Calculated properties

| Compound | Space group | Theory | Result |
|---|---|---|---|
| Ga2SeS | P3m1 | PET-MAD-S 1.6+D3(BJ) (machine-learned potential) | unit-cell volume 365.7 Å³; number of atoms in the cell 16 |
| Au2Ag2In | C2/m | SevenNet-l3i5 (machine-learned potential) | unit cell volume 188.8 Å³; number of formula units Z 2 |